formula; space group; case; method; remark; result
Ga3AlS6; #1; -; r2SCAN+D3(BJ)-ATM; doubtful; hole eff. mass (directional harmonic avg.) 1.022 mₑ
Bi3Mg4Rb; #123; -; TASK; -; hole eff. mass (directional harmonic avg.) 0.515 mₑ
Mg5SSe4; #71; -; GGA-PBEsol; -; "hole eff. mass (directional harmonic avg.) 0.568 mₑ; Voigt–Reuss–Hill shear modulus 45.99 GPa; E_VRH 112.3 GPa; Hill-averaged Poisson ratio 0.221; longitudinal wave speed c_L in a polycrystal 5.689 km s⁻¹"
Mo2Ba6N6O; #148; -; GGA-PBEsol; -; "hole eff. mass (directional harmonic avg.) 0.874 mₑ; Voigt–Reuss–Hill shear modulus 24.78 GPa; E_VRH 64.74 GPa; C11 103.9 GPa; C12 38.52 GPa"
Co4Nb2Ta2SiGe3; #121; -; r²SCAN; -; "hole eff. mass (directional harmonic avg.) 1.130 mₑ; highest Gamma-point phonon wavenumber of the calculated cell 356.0 cm-1; ΔH_mix relative to TaNbCo2Si2 (P-4m2) and TaNbCo2Ge2 (P-4m2) -1.890 meV per atom"
SnCu2BeSe2S2; #5; -; r2SCAN-L; -; "hole eff. mass (directional harmonic avg.) 0.333 mₑ; ΔH_mix relative to BeCu2SnSe4 (I-4) and BeCu2SnS4 (I-4) 6.936 meV per atom"
hafnium trisulphide; #11; -1.5% [100] uniaxial strain; TASK; -; hole eff. mass (directional harmonic avg.) 0.748 mₑ
NbTa2Se6H3; #8; -; r2SCAN+rVV10; -; hole eff. mass (directional harmonic avg.) 0.889 mₑ
CsNaAuBi; Ama2; -; GAM; doubtful: the gap is so narrow that the bands may be inverted; hole eff. mass (directional harmonic avg.) 0.588 mₑ
Ga2STe2; Imm2; -1.5% biaxial strain in the (100) plane; TASK; -; hole eff. mass (directional harmonic avg.) 0.368 mₑ
Zn2Hg2MgSe5; #44; -; PBEsol+D3(BJ)+U; -; hole eff. mass (directional harmonic avg.) 0.148 mₑ
SrGe2I6; C2/m; -; LDA; doubtful; hole eff. mass (directional harmonic avg.) 1.164 mₑ
chalcopyrite silver gallium ditelluride; -; (001) biaxial strain, ε = +0.5%; LDA; doubtful: the gap is so narrow that the bands may be inverted; hole eff. mass (directional harmonic avg.) 0.062 mₑ
TaTe2H; #160; -; r2SCAN+D3(BJ); doubtful; hole eff. mass (directional harmonic avg.) 1.170 mₑ
Zn3BeS4; #115; -; GGA-PBEsol; -; "hole eff. mass (directional harmonic avg.) 0.412 mₑ; Voigt–Reuss–Hill shear modulus 39.78 GPa; E_VRH 102.9 GPa; C11 143.5 GPa; C12 37.39 GPa"
Bi2As2STe5; #160; -; r2SCAN+rVV10; -; hole eff. mass (directional harmonic avg.) 0.315 mₑ
C6H10N4O; #2; at a pressure of 1 GPa; PBEsol+D3(BJ); doubtful; hole eff. mass (directional harmonic avg.) 4.251 mₑ
SnHgLi2TeSe3; #8; -; r²SCAN; doubtful; hole eff. mass (directional harmonic avg.) 0.385 mₑ
SrTiAs2O8; C2/c; on the lattice of SrTiP2O8; GGA-PBEsol; doubtful; hole eff. mass (directional harmonic avg.) 1.387 mₑ
HgP2; #33; -; r2SCAN+D4+SOC; -; hole eff. mass (directional harmonic avg.) 0.443 mₑ
BiBa4TeSBr; #119; -; r2SCAN+SOC; -; hole eff. mass (directional harmonic avg.) 0.322 mₑ
β-plumbous oxide; -; -; GLLB-SC; doubtful; hole eff. mass (directional harmonic avg.) 4.724 mₑ
CdKRbO2; #107; -; WC; -; hole eff. mass (directional harmonic avg.) 2.123 mₑ
Zn2SeS; P-4m2; -; LDA; -; hole eff. mass (directional harmonic avg.) 0.309 mₑ